First-principles data

Calculations on Ga₇As₄Sb₃ in R3m with r2SCAN yield a lowest optical phonon at the zone centre (negative if imaginary) of 30.89 cm⁻¹, a mean lattice thermal conductivity at 300 K of 19.31 W/(m K), a lattice thermal conductivity across the c axis at 300 K of 21.61 W/(m K), a lattice thermal conductivity along the c axis at 300 K of 14.72 W/(m K) and a mean lattice thermal conductivity at 300 K with a single isotope of each element of 19.70 W/(m K).
With r2SCAN + spin-orbit coupling, we obtain for CsBaSb in P4/nmm a valence spin splitting of 0.00 meV, a valence spin splitting coefficient α of 0.00 eV Å, a conduction spin splitting of 0.00 meV and a conduction spin splitting coefficient α of 0.00 eV Å.
Calculations on Rh₃MoMg₂ in P4/mmm with r2SCAN yield a states at the Fermi level per eV per atom of its element (Mo 4d) of 1.14 and a states at the Fermi level per eV per atom of its element (Rh 4d) of 0.66.
With r2SCAN, we obtain for the MnAg₆F₁₂ (11-20) surface in R-3 (AgF-terminated, with AgF and F beneath) a surface energy of 0.3 J/m².